Calculated properties

Q: What does QSGW with the vertex give for GeSiH2Cl6 (P3)?
A: The band gap by QSGW with the vertex is 8.72 eV and the least direct gap by QSGW with the vertex is 8.72 eV.